Simulation summary

Calculations on YSc₀.₂₅In₀.₇₅O₃/Ba₀.₅Sr₀.₅TiO₃ on a (001) Sr₀.₅Pb₀.₅TiO₃ substrate with a dielectric-dependent hybrid+SOC yield a barrier height for holes going from YSc₀.₂₅In₀.₇₅O₃ to Ba₀.₅Sr₀.₅TiO₃ of -0.232 eV, a calculated band gap of YSc₀.₂₅In₀.₇₅O₃ of 5.51 eV and a calculated band gap of Ba₀.₅Sr₀.₅TiO₃ of 3.29 eV.
Calculations on YMnC in P4₂/mmc with r²SCAN+rVV10 (remark: not the ground state) yield a total magnetic moment per atom of 1.0 Bohr magnetons per atom.
Calculations on K3CeNb2O8 in P-3m1 with HSE yield a magnitude of the largest Ce magnetic moment within atomic spheres of 0.94 Bohr magnetons.
Calculations on PbP7 in P21/c with HSE06+SOC yield an intrinsic conductivity normalised by the relaxation time τ at 600 K of 6.2e-05 ×10¹⁸ per Ω m s and an intrinsic conductivity normalised by the relaxation time τ at 900 K of 0.0057 ×10¹⁸ per Ω m s.
Calculations on Mg₂Nb₂O₇(0 2 1) in C2/m (terminated by O over O, from the bulk band edges) with HSE yield a surface ionization energy of 9.4 eV.
With r²SCAN+rVV10, we obtain for C₄H₆ClLiO₆ in P-1 a calculated bandgap of 5.7 eV.
With r²SCAN, we obtain for Fe₈Co₂Si in C2/m a C11 of 254 GPa, a C12 of 142 GPa, a C13 of 151 GPa, a C22 of 247 GPa, a C23 of 146 GPa and a C33 of 251 GPa.
Calculations on C₉H₂₇Si₃Sn in R32 with r²SCAN+rVV10 yield a V/N of 11 Å3/atom.